Calculated properties

GeSiC in Ima2, at a pressure of 4.5 GPa by HSE06 hybrid DFT → calculated band gap 0.00 eV
Sr₃Cu₂O₄Br₂ in I4/mmm by HSE06 hybrid DFT → calculated band gap 2.44 eV
cubic SrTiO₃ by an optimally tuned hybrid with spin-orbit coupling → calculated band gap 3.62 eV [expt.: band gap 3.2 eV (298 K)]
Zr2PdMn3Al2 in P3m1, no spin by DFT (PBEsol) → calculated band gap 0.00 eV
orthorhombic PtGe, +3% isotropic strain within the (001) plane by HSE12s → calculated band gap 0.00 eV [expt.: unstrained PtGe (B31, Pnma): band gap 0 eV (a metal, no gap)]
ilmenite-type MgSnO₃ in R3̄ by r2SCAN meta-GGA → calculated band gap 3.54 eV [expt.: MgSnO3 (phase not stated): optical gap 3.38 eV (film, direct allowed, spray-deposited from 1:1 Mg:Sn solution, annealed at 500 C, Tauc plot)]
YCoSb₂ in P4/nmm by r2SCAN meta-GGA → calculated band gap 0.00 eV
Cs₆AuH₃F₂ in C2/m by r2SCAN+rVV10 → calculated band gap 2.40 eV